tetragonal PtFe2Pd (P4/mmm, No. 123)
functional: RPA@PBEsol
remark: doubtful: it includes the strain energy of another functional's geometry
excess enthalpy over a mechanical mixture of Pm-3m PtPd3 and Pm-3m PtFe3: -163.3 meV/atom